Li3NbO4 (I-43m), F on O's site, site 24g at 0.12 0.12 0.64 by DFT-HSE06 -> ZPL position for hole capture by a center of charge 0 4.42 eV, reorganization energy for hole capture by the q = 0 defect 1.23 eV, average phonon energy for hole capture in charge state 0 78 meV, lower-bound Huang-Rhys factor for capture of a hole by the defect with charge 0 15.7, classical activation barrier to radiationless hole capture at a centre of charge 0 2.06 eV, luminescence band maximum for radiative capture of a hole by the defect with charge 0 3.19 eV
zinkosite (zinc sulfate), C incorporated on the O sublattice (C_O), site 8d at 0.12 0.07 0.33 by r2SCAN with HSE06 band edges (remark: further charges may be stable; By its imaginary polar vibration the perfect crystal would distort at 0 K, and these numbers are for the undistorted form) -> ZPL position for hole capture by a center of charge 0 3.18 eV, reorganization energy for hole capture by the q = 0 defect 1.36 eV, average phonon energy for hole capture in charge state 0 83 meV, classical activation barrier to radiationless hole capture at a centre of charge 0 0.61 eV, luminescence band maximum for radiative capture of a hole by the defect with charge 0 1.82 eV, luminescence band width at 300 K for capture of a hole by the defect with charge 0 0.83 eV
zinc-blende ZnSe, interstitial Zn (Zn_i) by r2SCAN with HSE06 band edges (remark: further charges may be stable) -> ZPL position for hole capture by a center of charge 0 1.88 eV, reorganization energy for hole capture by the q = 0 defect 0.26 eV, average phonon energy for hole capture in charge state 0 24 meV, lower-bound Huang-Rhys factor for capture of a hole by the defect with charge 0 11.0, classical activation barrier to radiationless hole capture at a centre of charge 0 2.46 eV, luminescence band maximum for radiative capture of a hole by the defect with charge 0 1.61 eV
ScAl7N8 (Cm), C on N's site, site 4b at 0.03 0.26 0.18 by DFT-HSE06 -> zero-phonon transition energy for electron capture by the q = 0 defect 2.92 eV, Franck–Condon shift for electron capture at charge 0 0.78 eV, mean phonon energy ħω for electron capture at q = 0 73 meV, lower bound to the Huang-Rhys S factor for electron capture at a centre in charge state 0 10.8, classical nonradiative multiphonon (NMP) barrier for electron capture in charge state 0 1.46 eV, free-to-bound emission peak (radiative electron capture, initial q = 0) 2.14 eV
GaAlSb2 (P-4m2), H interstitial defect (H_i) by r2SCAN+rVV10 with HSE06 band edges -> ZPL position for hole capture by a center of charge 0 0.76 eV, reorganization energy for hole capture by the q = 0 defect 0.27 eV, average phonon energy for hole capture in charge state 0 149 meV, classical activation barrier to radiationless hole capture at a centre of charge 0 0.22 eV, luminescence band maximum for radiative capture of a hole by the defect with charge 0 0.48 eV, luminescence band width at 300 K for capture of a hole by the defect with charge 0 0.47 eV
Ga3Al2P3S3 (Pmm2), Mg incorporated on the Al sublattice (Mg_Al) by r2SCAN with HSE06 band edges (remark: further charges may be stable) -> zero-phonon transition energy for electron capture by the q = 0 defect 1.78 eV, Franck–Condon shift for electron capture at charge 0 0.56 eV, mean phonon energy ħω for electron capture at q = 0 39 meV, lower bound to the Huang-Rhys S factor for electron capture at a centre in charge state 0 14.3, classical nonradiative multiphonon (NMP) barrier for electron capture in charge state 0 0.65 eV, free-to-bound emission peak (radiative electron capture, initial q = 0) 1.21 eV
CuAl3P2Se2 (P-4m2), Co on Cu's site by r2SCAN with HSE06 band edges (remark: further charges may be stable) -> ZPL position for hole capture by a center of charge 0 1.05 eV, reorganization energy for hole capture by the q = 0 defect 0.15 eV, average phonon energy for hole capture in charge state 0 33 meV, lower-bound Huang-Rhys factor for capture of a hole by the defect with charge 0 4.4, classical activation barrier to radiationless hole capture at a centre of charge 0 1.42 eV, luminescence band maximum for radiative capture of a hole by the defect with charge 0 0.91 eV
Cu2MgSiSe4 (Pmn21), Si on Mg's site by r2SCAN with HSE06 band edges -> zero-phonon transition energy for electron capture by the q = +1 defect 1.30 eV, Franck–Condon shift for electron capture at charge +1 0.38 eV, mean phonon energy ħω for electron capture at q = +1 25 meV, lower bound to the Huang-Rhys S factor for electron capture at a centre in charge state +1 15.5, classical nonradiative multiphonon (NMP) barrier for electron capture in charge state +1 0.55 eV, free-to-bound emission peak (radiative electron capture, initial q = +1) 0.92 eV
rhombohedral SbI3 (R-3), interstitial Sb by r2SCAN+rVV10 with HSE06 band edges (remark: further charges may be stable) -> ZPL position for hole capture by a center of charge +2 1.59 eV, reorganization energy for hole capture by the q = +2 defect 0.79 eV, average phonon energy for hole capture in charge state +2 9 meV, lower-bound Huang-Rhys factor for capture of a hole by the defect with charge +2 87.1, classical activation barrier to radiationless hole capture at a centre of charge +2 0.21 eV, luminescence band maximum for radiative capture of a hole by the defect with charge +2 0.81 eV
RbC4N5 (P2_1/c), C vacancy defect (Vac_C), site 4e at 0.45 0.74 0.65 by r2SCAN with HSE06 band edges -> zero-phonon transition energy for electron capture by the q = +1 defect 4.04 eV, Franck–Condon shift for electron capture at charge +1 0.84 eV, mean phonon energy ħω for electron capture at q = +1 93 meV, classical nonradiative multiphonon (NMP) barrier for electron capture in charge state +1 3.05 eV, free-to-bound emission peak (radiative electron capture, initial q = +1) 3.20 eV, PL FWHM (300 K, electron capture, initial charge +1) 0.68 eV
samarium iodate (P2_1/c), interstitial O (O_i) by r2SCAN with HSE06 band edges (remark: further charges may be stable) -> ZPL position for hole capture by a center of charge -2 2.61 eV, reorganization energy for hole capture by the q = -2 defect 0.98 eV, average phonon energy for hole capture in charge state -2 40 meV, lower-bound Huang-Rhys factor for capture of a hole by the defect with charge -2 24.7, classical activation barrier to radiationless hole capture at a centre of charge -2 0.68 eV, luminescence band maximum for radiative capture of a hole by the defect with charge -2 1.63 eV
9R-barium metasilicate, Si vacancy defect (Vac_Si), site 6c at 0 0 0.38 by r2SCAN with HSE06 band edges -> zero-phonon transition energy for electron capture by the q = -3 defect 3.64 eV, Franck–Condon shift for electron capture at charge -3 0.96 eV, mean phonon energy ħω for electron capture at q = -3 61 meV, lower bound to the Huang-Rhys S factor for electron capture at a centre in charge state -3 15.7, classical nonradiative multiphonon (NMP) barrier for electron capture in charge state -3 1.88 eV, free-to-bound emission peak (radiative electron capture, initial q = -3) 2.68 eV
rutile (titanium dioxide), Ta incorporated on the Ti sublattice (Ta_Ti) by DFT-HSE06 (remark: further charges may be stable) -> ZPL position for hole capture by a center of charge 0 3.13 eV, reorganization energy for hole capture by the q = 0 defect 0.75 eV, average phonon energy for hole capture in charge state 0 84 meV, lower-bound Huang-Rhys factor for capture of a hole by the defect with charge 0 9.0, classical activation barrier to radiationless hole capture at a centre of charge 0 1.88 eV, luminescence band maximum for radiative capture of a hole by the defect with charge 0 2.38 eV
antifluorite potassium telluride, N incorporated on the Te sublattice (N_Te) by r2SCAN+rVV10 with HSE06 band edges -> ZPL position for hole capture by a center of charge -1 2.81 eV, reorganization energy for hole capture by the q = -1 defect 0.39 eV, average phonon energy for hole capture in charge state -1 16 meV, lower-bound Huang-Rhys factor for capture of a hole by the defect with charge -1 24.6, classical activation barrier to radiationless hole capture at a centre of charge -1 3.75 eV, luminescence band maximum for radiative capture of a hole by the defect with charge -1 2.42 eV
Ba3In4O9 (R32), O vacancy, site 9d at 0.46 0 0 by r2SCAN with HSE06 band edges (remark: further charges may be stable; The perfect crystal gains by a distortion that a defect or a carrier set off in another calculation, so it is probably unstable at 0 K, and these numbers are for the undistorted form) -> ZPL position for hole capture by a center of charge +1 2.65 eV, reorganization energy for hole capture by the q = +1 defect 0.90 eV, average phonon energy for hole capture in charge state +1 40 meV, lower-bound Huang-Rhys factor for capture of a hole by the defect with charge +1 22.1, classical activation barrier to radiationless hole capture at a centre of charge +1 0.86 eV, luminescence band maximum for radiative capture of a hole by the defect with charge +1 1.76 eV
Y3ONS2 (C2/m), S on O's site by r2SCAN with HSE06 band edges -> zero-phonon transition energy for electron capture by the q = +1 defect 2.60 eV, Franck–Condon shift for electron capture at charge +1 0.44 eV, mean phonon energy ħω for electron capture at q = +1 45 meV, lower bound to the Huang-Rhys S factor for electron capture at a centre in charge state +1 9.7, classical nonradiative multiphonon (NMP) barrier for electron capture in charge state +1 2.64 eV, free-to-bound emission peak (radiative electron capture, initial q = +1) 2.16 eV